r²SCAN shifted to the HSE06 gap run on α-trilithium hexahydroaluminate finished: static index of refraction (electronic only) = 1.82, optical permittivity ε_opt = 3.33, index of refraction n for 589 nm light = 1.87, long-wavelength birefringence = 0.020, optical birefringence at 589 nm = 0.023, Vd = 26